Simulation summary

Interstitial Na in NaGaO2 [Pna21] was studied in r2SCAN with HSE06 band edges, where its E(+/0) - E<sub>VBM</sub> equals 4.53 eV and its E<sub>CBM</sub> - E(+/0) equals 0.13 eV.